First-principles data

1. Bi₂CaF₁₂ [#2]: r2SCAN+rVV10 isochoric heat capacity (50 K) 93 J/(mol K), isochoric heat capacity (100 K) 180 J/(mol K), isochoric heat capacity (200 K) 272 J/(mol K), isochoric heat capacity (298 K) 315 J/(mol K), isochoric heat capacity (600 K) 357 J/(mol K), isochoric heat capacity (1000 K) 368 J/(mol K)
2. Tl2P2S6 [Immm]: DFT-r2SCAN isochoric heat capacity (50 K) 99 J/(mol K), isochoric heat capacity (100 K) 145 J/(mol K), isochoric heat capacity (200 K) 194 J/(mol K), isochoric heat capacity (298 K) 217 J/(mol K), isochoric heat capacity (600 K) 240 J/(mol K), isochoric heat capacity (1000 K) 246 J/(mol K)
3. SnHfCa₂O₆ [#14]: DFT-r2SCAN isochoric heat capacity (50 K) 27 J/(mol K), isochoric heat capacity (100 K) 84 J/(mol K), isochoric heat capacity (200 K) 160 J/(mol K), isochoric heat capacity (298 K) 198 J/(mol K), isochoric heat capacity (600 K) 234 J/(mol K), isochoric heat capacity (1000 K) 243 J/(mol K)
4. Cu₃TeS₃Cl [#160]: DFT-r2SCAN isochoric heat capacity (50 K) 70.4 J/(mol K), isochoric heat capacity (100 K) 125.6 J/(mol K), isochoric heat capacity (200 K) 172.0 J/(mol K), isochoric heat capacity (298 K) 185.6 J/(mol K), isochoric heat capacity (600 K) 196.0 J/(mol K), isochoric heat capacity (1000 K) 198.4 J/(mol K)
5. Ba2CaSeO6 [Fm-3m]: DFT-r2SCAN isochoric heat capacity (50 K) 37 J/(mol K), isochoric heat capacity (100 K) 90 J/(mol K), isochoric heat capacity (200 K) 161 J/(mol K), isochoric heat capacity (298 K) 197 J/(mol K), isochoric heat capacity (600 K) 234 J/(mol K), isochoric heat capacity (1000 K) 243 J/(mol K)
6. ZrMg₂O₄ [#12]: DFT-r2SCAN isochoric heat capacity (50 K) 11.9 J/(mol K), isochoric heat capacity (100 K) 42.0 J/(mol K), isochoric heat capacity (200 K) 98.7 J/(mol K), isochoric heat capacity (298 K) 129.5 J/(mol K), isochoric heat capacity (600 K) 161.0 J/(mol K), isochoric heat capacity (1000 K) 169.4 J/(mol K)
7. Ba₄O₃ [#215]: r2SCAN+rVV10 isochoric heat capacity (50 K) 67.9 J/(mol K), isochoric heat capacity (100 K) 113.4 J/(mol K), isochoric heat capacity (200 K) 151.2 J/(mol K), isochoric heat capacity (298 K) 163.1 J/(mol K), isochoric heat capacity (600 K) 171.5 J/(mol K), isochoric heat capacity (1000 K) 173.6 J/(mol K)
8. CaMg5Sb4 [P-3m1]: r2SCAN+rVV10 isochoric heat capacity (50 K) 84 J/(mol K), isochoric heat capacity (100 K) 164 J/(mol K), isochoric heat capacity (200 K) 221 J/(mol K), isochoric heat capacity (298 K) 236 J/(mol K), isochoric heat capacity (600 K) 246 J/(mol K), isochoric heat capacity (1000 K) 248 J/(mol K)